DFT results

Within r2SCAN, LaAgP4O12 in P21/c (remark: without LO-TO splitting) is found to have a top optical phonon of 1324 cm-1.
monoclinic WRb2O4 in C2/m was studied in HSE06 (remark: without LO-TO splitting), where its top optical phonon equals 958 cm-1.
Within r2SCAN, orthorhombic Cu2SrSiS4 in I222 (remark: has imaginary modes; without LO-TO splitting) is found to have a top optical phonon of 511 cm-1.
Within r2SCAN, orthorhombic GaZr3O in Cmcm (remark: without LO-TO splitting) is found to have a top optical phonon of 439 cm-1.
monoclinic Au2RbK2CsP2 in Pm (biaxial ε∥ = -2%, (001) plane) was studied in PET-MAD-S 1.6 (machine-learned potential) (remark: without LO-TO splitting), where its top optical phonon equals 300 cm-1.
trigonal Sn2Hf2S7Se in P3m1 was studied in rVV10 (remark: without LO-TO splitting), where its top optical phonon equals 331 cm-1.
Within PET-OMAD-S (machine-learned potential), orthorhombic Ir2MoTi3 in Cmmm (remark: without LO-TO splitting) is found to have a top optical phonon of 275 cm-1.
Within PET-OMat-S (machine-learned potential), tetragonal GaIr2Ti in I4/mmm (remark: without LO-TO splitting) is found to have a top optical phonon of 248 cm-1.
Within r2SCAN+U, CaCoTeO5 in C2/c (remark: without LO-TO splitting) is found to have a top optical phonon of 788 cm-1.
monoclinic Sn4Au2La3 in C2/m was studied in SevenNet-0 (machine-learned potential) (remark: without LO-TO splitting), where its top optical phonon equals 160 cm-1.
orthorhombic SnCdPAs in I212121 (biaxial ε∥ = +1%, (100) plane) was studied in r2SCAN (remark: without LO-TO splitting), where its top optical phonon equals 319 cm-1.
Within r2SCAN, monoclinic Cr11K3S18 in C2/m (remark: without LO-TO splitting) is found to have a top optical phonon of 389 cm-1.